According to r2SCAN+rVV10, rhombohedral BaCeAs2 in R-3m has a volume of 30.7 Å3/atom.
At the DFT (r2SCAN) level, cubic Sc31MoAg32 in Im-3m shows a volume of 19.8 Å3/atom.
According to HSEsol, trigonal NiPtPb2 in P-3m1 has a volume of 19.6 Å3/atom.
At the DFT (r2SCAN) level, monoclinic La6Sb3SeS2 in C2/m shows a volume of 31.2 Å3/atom.
At the DFT (r2SCAN) level, cubic MnPtZn2 in Fm-3m shows a volume of 14.1 Å3/atom.
At the r2SCAN+rVV10 level, rhombohedral Sr4Hf3Si(BO3)8 in R-3 shows a volume of 11.5 Å3/atom.
According to r2SCAN+D4, monoclinic ZrMo7S16 in Cm has a volume of 18.5 Å3/atom.
At the DFT (r2SCAN) level, tetragonal Nb3Rh2Ir in P4/mmm shows a volume of 15.7 Å3/atom.
At the hybrid DFT (HSE06) level, rhombohedral Ti4MoV3C4 in R3m shows a volume of 11.9 Å3/atom.
According to r2SCAN+rVV10, rhombohedral Ba2SrMn2O8 in R-3m ((0001) plane strained biaxially by +1.5%) has a volume of 15.1 Å3/atom.
According to r2SCAN+rVV10, monoclinic PtRh5Te12 in C2/m has a volume of 25.1 Å3/atom.
At the r2SCAN+rVV10 level, triclinic Sc4Ga4O11 in P1 shows a volume of 10.4 Å3/atom.
According to DFT (r2SCAN), SrAcS2 in R-3m has a volume of 27.9 Å3/atom.
According to DFT (r2SCAN), rhombohedral LaNiRh4Sn2 in R-3m has a volume of 17.8 Å3/atom.
According to DFT (PBEsol), hexagonal Ni2InSn in P63/mmc has a volume of 15.7 Å3/atom.
At the DFT (PBEsol) level, cubic LiVPtZn in F-43m shows a volume of 13.1 Å3/atom.